Calculations on hexagonal Al3MgPd2 (P6/mmm) with r2SCAN yield a density of states at the Fermi energy of 0.26 per eV per atom.
Calculations on hexagonal ordered Ge0.5Sn0.5Se0.5Te0.5 (P6_3mc) with GLLB-SC yield a directional harmonic mean hole mass ⟨1/mh*⟩⁻¹ of 0.517 m₀.